compound & symmetry & case & functional & lattice thermal conductivity along the a axis within a single 100 nm grain [W/mK] & lattice thermal conductivity along the b axis within a single 100 nm grain [W/mK] & c-axis lattice thermal conductivity of a single 100 nm grain [W/mK] \\
\hline
In4O9Sc2 & P-3c1 & temperature: 300 K & r²SCAN & 5.2 & 5.2 & 4.9 \\
Zn2GeSe4 & I-42m & at 300 K & r²SCAN & 2.8 & 2.8 & 4.8 \\
sodium pentasulfide & Pnma & temperature: 300 K & r²SCAN & 0.77 & 0.74 & 0.79 \\
AgGeLa3Te7 & P6_3 & temperature: 600 K & r²SCAN+rVV10 & 0.51 & 0.51 & 0.55 \\
AgCdCuSe4Sn & I-4 & temperature: 300 K & r²SCAN+rVV10 & 0.94 & 0.94 & 0.78 \\
BaCaO2 & Pnma & temperature: 300 K & r²SCAN & 2.2 & 3.8 & 2.1 \\
NaO12Sb3Sr4 & P2_1/c & temperature: 300 K & r²SCAN & 1.9 & 1.9 & 1.9 \\
strontium aluminosilicate & P-3c1 & temperature: 300 K & r²SCAN & 6.0 & 6.0 & 3.0 \\
I2OPa & R3m & temperature: 300 K & r²SCAN+rVV10 & 6.6 & 6.6 & 0.57 \\
H4Li3Rh & Cmcm & temperature: 300 K & r²SCAN & 2.5 & 3.1 & 2.8 \\
Ba3MgS6U & R-3c & temperature: 300 K & r²SCAN+rVV10 & 1.2 & 1.2 & 1.8 \\
LaOSe & Cmce & temperature: 300 K & r²SCAN & 1.1 & 2.9 & 2.8 \\
O6SbSr2Y & P2_1/c & temperature: 600 K & r²SCAN & 1.6 & 1.6 & 1.6 \\
KAlSiS4 & I-4 & at 300 K & r²SCAN+rVV10 & 1.5 & 1.5 & 0.78 \\
BaIn2O4 & P21/m & at 600 K & r²SCAN & 3.1 & 2.5 & 1.5 \\
apatite-type barium chlorovanadate & - & temperature: 300 K & r²SCAN & 0.87 & 0.87 & 1.1 \\